formula  symmetry  case  functional  static relative permittivity supplied to AMSET  effective polar-mode energy E<sub>po</sub> [meV]
CuCdAlTe<sub>3</sub>  C222<sub>1</sub>  temperature: 600, bands: hse06, carriers: electrons, doping: 19  phonons at Γ and the response to a field (r2SCAN)  10.6  22
Bi<sub>3</sub>Mo<sub>2</sub>SbO<sub>12</sub>  P1  -  phonons at Γ and the response to a field (r2SCAN)  36.4  44
BeGeP2  I-42d  -  phonons at Γ and the response to a field (r2SCAN)  10.7  47
InSe<sub>2</sub>  P2<sub>1</sub>/c  -  phonons at Γ and the response to a field (r2SCAN+rVV10)  15.2  21
orthorhombic BaP2SrZn  Cmc21  -  phonons at Γ and the response to a field (r2SCAN+rVV10)  17.3  30
orthorhombic Sb<sub>2</sub>Se<sub>3</sub>  Pnma  temperature: 600, bands: hse06, carriers: electrons, doping: 19  phonons at Γ and the response to a field (r2SCAN+rVV10)  72.2  18
YAgTe<sub>2</sub>  P-42<sub>1</sub>m  -  phonons at Γ and the response to a field (r2SCAN+rVV10)  17.2  21
Ca3HgO4  Pmmn  -  phonons at Γ and the response to a field (r2SCAN)  11.1  57